compound; space group; method; remark; result
Pnma IrSi(010) on F-43m ZnSe(110); -; r2SCAN+rVV10 with HSE06 band edges; this method failed a lab check: a barrier's change between two metals on one substrate; "n-type SBH 0.87 eV; p-type SBH 1.47 eV"
Mg2ZnTe3; Cc; r2SCAN+rVV10; -; "shear modulus G 16 GPa; Young's modulus 43 GPa"